r²SCAN+rVV10 gives NbNi3Se5 (P21/m) a magnetic moment per atom of 0.00 μB/atom.